crystal	symmetry	method	result
Tl4La3InS8	R-3m	r2SCAN+rVV10	5s-projected electron count per In site in the occupied bands 0.9; occupied In 5s band centre relative to the VBM -5.99 eV; 5p-projected electron count per In site in the occupied bands 1.5; 3p-projected electron count per S site in the occupied bands 4.7; occupied S 3p band centre relative to the VBM -2.18 eV
MnFeGa	Pnma	DFT-r2SCAN	3d-projected electron count per Mn site in the occupied bands 5.6; occupied Mn 3d band center relative to the Fermi level -2.80 eV; 3d-projected electron count per Fe site in the occupied bands 6.9; occupied Fe 3d band center relative to the Fermi level -2.14 eV; 4s-projected electron count per Ga site in the occupied bands 1.3; occupied Ga 4s band center relative to the Fermi level -7.23 eV
triclinic C16H20FeLiN	No. 2	r2SCAN+rVV10	3d-projected electron count per Fe site in the occupied bands 6.7; occupied Fe 3d band centre relative to the VBM -0.74 eV; 2p-projected electron count per C site in the occupied bands 2.9; occupied C 2p band centre relative to the VBM -5.52 eV; 2p-projected electron count per N site in the occupied bands 3.3; occupied N 2p band centre relative to the VBM -4.92 eV
hexagonal Dy1 Pd1 Tl1	No. 189	DFT-r2SCAN	6p-projected electron count per Tl site in the occupied bands 2.2; occupied Tl 6p band center relative to the Fermi level -2.30 eV
tetragonal Ag3 Sn1 Te4	No. 121	r2SCAN+rVV10	4d-projected electron count per Ag site in the occupied bands 9.8; occupied Ag 4d band center relative to the Fermi level -4.04 eV; 5s-projected electron count per Sn site in the occupied bands 1.4; occupied Sn 5s band center relative to the Fermi level -7.96 eV; 5p-projected electron count per Sn site in the occupied bands 2.2; 5s-projected electron count per Te site in the occupied bands 1.8
Ni15Ti4O24	P-3m1	r2SCAN+U	3d-projected electron count per Ni site in the occupied bands 8.2; occupied Ni 3d band centre relative to the VBM -2.69 eV; 3d-projected electron count per Ti site in the occupied bands 2.0; occupied Ti 3d band centre relative to the VBM -3.43 eV; 2p-projected electron count per O site in the occupied bands 5.1; occupied O 2p band centre relative to the VBM -3.23 eV
FeCo2Pt	I4/mmm	DFT-r2SCAN	3d-projected electron count per Fe site in the occupied bands 6.6; occupied Fe 3d band center relative to the Fermi level -3.11 eV; 3d-projected electron count per Co site in the occupied bands 7.7; occupied Co 3d band center relative to the Fermi level -2.72 eV; 5d-projected electron count per Pt site in the occupied bands 9.0; occupied Pt 5d band center relative to the Fermi level -4.18 eV
rhombohedral Ca1 O12 Pt2 Sr7	No. 155	DFT-r2SCAN	5d-projected electron count per Pt site in the occupied bands 7.7; occupied Pt 5d band centre relative to the VBM -3.71 eV; 2p-projected electron count per O site in the occupied bands 5.2; occupied O 2p band centre relative to the VBM -2.43 eV
orthorhombic Rh6 Ta1 Ti5	No. 71	DFT-r2SCAN	3d-projected electron count per Ti site in the occupied bands 2.8; occupied Ti 3d band center relative to the Fermi level -2.39 eV; 5d-projected electron count per Ta site in the occupied bands 4.0; occupied Ta 5d band center relative to the Fermi level -2.26 eV; 4d-projected electron count per Rh site in the occupied bands 8.3; occupied Rh 4d band center relative to the Fermi level -3.25 eV
cubic Cu1 In1 Sc1 Y1	No. 216	DFT-r2SCAN	4d-projected electron count per Y site in the occupied bands 2.3; occupied Y 4d band center relative to the Fermi level -2.10 eV; 3d-projected electron count per Sc site in the occupied bands 1.7; occupied Sc 3d band center relative to the Fermi level -1.65 eV; 3d-projected electron count per Cu site in the occupied bands 9.7; occupied Cu 3d band center relative to the Fermi level -2.91 eV
tetragonal Ni1 Pt1 Ta1 Ti1	No. 99	DFT-r2SCAN	5d-projected electron count per Pt site in the occupied bands 8.9; occupied Pt 5d band center relative to the Fermi level -3.79 eV
tetragonal Bi1 Ga4 Pd15	No. 123	DFT-r2SCAN	6s-projected electron count per Bi site in the occupied bands 1.7; occupied Bi 6s band center relative to the Fermi level -11.20 eV; 6p-projected electron count per Bi site in the occupied bands 2.9; occupied Bi 6p band center relative to the Fermi level -4.66 eV
triclinic C12H12N2O8S	No. 2	r2SCAN+rVV10	2p-projected electron count per C site in the occupied bands 2.6; occupied C 2p band centre relative to the VBM -5.21 eV; 1s-projected electron count per H site in the occupied bands 0.6; occupied H 1s band centre relative to the VBM -6.50 eV; 2p-projected electron count per O site in the occupied bands 4.8; occupied O 2p band centre relative to the VBM -3.01 eV
cubic Br6 Cl2 Mn1 Na6	No. 225	r2SCAN+U+rVV10	3d-projected electron count per Mn site in the occupied bands 5.2; occupied Mn 3d band centre relative to the VBM -3.09 eV; 4p-projected electron count per Br site in the occupied bands 5.7; occupied Br 4p band centre relative to the VBM -1.75 eV; 3p-projected electron count per Cl site in the occupied bands 5.8; occupied Cl 3p band centre relative to the VBM -1.85 eV
monoclinic Cl8 Hf1 Pb1 Tl2	No. 10	r2SCAN+rVV10	5d-projected electron count per Hf site in the occupied bands 2.4; 3p-projected electron count per Cl site in the occupied bands 5.4; occupied Cl 3p band centre relative to the VBM -2.36 eV
triclinic Am4 Mn3 Ni1 O12	No. 2	r2SCAN+U	5f-projected electron count per Am site in the occupied bands 6.2; occupied Am 5f band center relative to the Fermi level -0.94 eV; 2p-projected electron count per O site in the occupied bands 4.9; occupied O 2p band center relative to the Fermi level -4.32 eV
SbAsS3	Pnma	r2SCAN+rVV10	5s-projected electron count per Sb site in the occupied bands 1.9; occupied Sb 5s band centre relative to the VBM -8.29 eV; 5p-projected electron count per Sb site in the occupied bands 2.4; 4s-projected electron count per As site in the occupied bands 1.9; occupied As 4s band centre relative to the VBM -9.91 eV; 4p-projected electron count per As site in the occupied bands 2.6
monoclinic As1 B1 P1 Rb3	No. 9	r2SCAN+rVV10	4p-projected electron count per Rb site in the occupied bands 6.0; occupied Rb 4p band centre relative to the VBM -11.64 eV; 2p-projected electron count per B site in the occupied bands 2.6; 4s-projected electron count per As site in the occupied bands 1.6; occupied As 4s band centre relative to the VBM -9.37 eV; 4p-projected electron count per As site in the occupied bands 4.2
rhombohedral As2 Li3 Rb3	No. 166	r2SCAN+rVV10	4p-projected electron count per Rb site in the occupied bands 6.0; occupied Rb 4p band centre relative to the VBM -11.61 eV; 4s-projected electron count per As site in the occupied bands 1.7; occupied As 4s band centre relative to the VBM -8.57 eV; 4p-projected electron count per As site in the occupied bands 4.8; occupied As 4p band centre relative to the VBM -0.44 eV
LaCo2Ru	R-3m	DFT-r2SCAN	5d-projected electron count per La site in the occupied bands 2.2; occupied La 5d band center relative to the Fermi level -2.33 eV; 4f-projected electron count per La site in the occupied bands 0.2; occupied La 4f band center relative to the Fermi level -1.69 eV; 3d-projected electron count per Co site in the occupied bands 7.7; occupied Co 3d band center relative to the Fermi level -2.48 eV
tetragonal Cd1 Cl4 Cu2	No. 111	DFT-r2SCAN	3d-projected electron count per Cu site in the occupied bands 9.9; occupied Cu 3d band centre relative to the VBM -0.76 eV; 4d-projected electron count per Cd site in the occupied bands 10; occupied Cd 4d band centre relative to the VBM -9.26 eV; 3p-projected electron count per Cl site in the occupied bands 5.6; occupied Cl 3p band centre relative to the VBM -4.61 eV
Au2MnSn	P4/mmm	DFT-r2SCAN	5d-projected electron count per Au site in the occupied bands 9.7; occupied Au 5d band center relative to the Fermi level -5.07 eV; 3d-projected electron count per Mn site in the occupied bands 5.5; occupied Mn 3d band center relative to the Fermi level -3.67 eV; 5s-projected electron count per Sn site in the occupied bands 1.7; occupied Sn 5s band center relative to the Fermi level -7.03 eV
rhombohedral Ag1 Pd6 Se8	No. 148	DFT-r2SCAN	4d-projected electron count per Ag site in the occupied bands 9.8; occupied Ag 4d band center relative to the Fermi level -3.93 eV; 4d-projected electron count per Pd site in the occupied bands 9.0; occupied Pd 4d band center relative to the Fermi level -3.45 eV; 4p-projected electron count per Se site in the occupied bands 4.3; occupied Se 4p band center relative to the Fermi level -3.65 eV
monoclinic Co1 Fe1 Ga4 Sc2	No. 6	DFT-r2SCAN	3d-projected electron count per Sc site in the occupied bands 1.9; occupied Sc 3d band center relative to the Fermi level -1.86 eV; 3d-projected electron count per Fe site in the occupied bands 6.7; occupied Fe 3d band center relative to the Fermi level -2.42 eV; 3d-projected electron count per Co site in the occupied bands 7.9; occupied Co 3d band center relative to the Fermi level -1.80 eV